Calculations on TlRuF5 (C2/c) with r2SCAN yield an electric field gradient (EFG) V$_{zz}$ at thallium nuclei of -4.56 ×10²¹ V/m², a η$_{Q}$(Tl) of 0.61, an electric field gradient (EFG) V$_{zz}$ at ruthenium nuclei of -18.1 ×10²¹ V/m², a η$_{Q}$(Ru) of 0.67, an absolute value of eQV_zz/h at the ruthenium nucleus of 201 MHz and a Ru NQR frequency ν$_{NQR}$ (highest line) of 56.1 MHz.

Calculations on Sr2Pb3SnSe6 (C2/m) with r²SCAN+rVV10 yield an electric field gradient (EFG) V$_{zz}$ at strontium nuclei of 0.36 ×10²¹ V/m², a η$_{Q}$(Sr) of 0.60, an absolute value of eQV_zz/h at the strontium nucleus of 2.63 MHz, a Sr NQR frequency ν$_{NQR}$ (highest line) of 0.425 MHz, an electric field gradient (EFG) V$_{zz}$ at tin nuclei of -0.80 ×10²¹ V/m² and a η$_{Q}$(Sn) of 0.62.

Calculations on LiBaScCl6 (P-31c) with r²SCAN+rVV10 yield an electric field gradient (EFG) V$_{zz}$ at lithium nuclei of -0.007 ×10²¹ V/m², a η$_{Q}$(Li) of 0.00, an absolute value of eQV_zz/h at the lithium nucleus of 0.0067 MHz, a Li NQR frequency ν$_{NQR}$ (highest line) of 0.0033 MHz, an electric field gradient (EFG) V$_{zz}$ at barium nuclei of -2.73 ×10²¹ V/m² and a η$_{Q}$(Ba) of 0.00.

Calculations on HfPd$_{2}$Sb (P4/mmm) with r2SCAN yield an electric field gradient (EFG) V$_{zz}$ at palladium nuclei of -7.85 ×10²¹ V/m², a η$_{Q}$(Pd) of 0.00, an absolute value of eQV_zz/h at the palladium nucleus of 125 MHz, a Pd NQR frequency ν$_{NQR}$ (highest line) of 37.6 MHz, an electric field gradient (EFG) V$_{zz}$ at hafnium nuclei of 3.67 ×10²¹ V/m² and a η$_{Q}$(Hf) of 0.00.

With r2SCAN, we obtain for Sn$_{3}$Ce (Pm$\bar{3}$m) an electric field gradient (EFG) V$_{zz}$ at tin nuclei of 18.1 ×10²¹ V/m² and a η$_{Q}$(Sn) of 0.14.

Calculations on CaAu2F12 (C2) with r²SCAN+rVV10 yield an electric field gradient (EFG) V$_{zz}$ at calcium nuclei of -0.89 ×10²¹ V/m², a η$_{Q}$(Ca) of 0.50, an absolute value of eQV_zz/h at the calcium nucleus of 0.881 MHz and a Ca NQR frequency ν$_{NQR}$ (highest line) of 0.184 MHz.

Calculations on C$_{18}$H$_{18}$Br$_{2}$N$_{2}$O$_{2}$ (P$\bar{1}$) with r²SCAN+rVV10 yield an electric field gradient (EFG) V$_{zz}$ at oxygen nuclei of -15.1 ×10²¹ V/m², a η$_{Q}$(O) of 0.29, an absolute value of eQV_zz/h at the oxygen nucleus of 9.37 MHz, an O NQR frequency ν$_{NQR}$ (highest line) of 2.77 MHz, an electric field gradient (EFG) V$_{zz}$ at nitrogen nuclei of -7.17 ×10²¹ V/m² and a η$_{Q}$(N) of 0.36.

With r2SCAN, we obtain for Rh$_{5}$MgY$_{4}$ (P4/mmm) an electric field gradient (EFG) V$_{zz}$ at magnesium nuclei of 0.13 ×10²¹ V/m², a η$_{Q}$(Mg) of 0.00, an absolute value of eQV_zz/h at the magnesium nucleus of 0.623 MHz and a Mg NQR frequency ν$_{NQR}$ (highest line) of 0.187 MHz.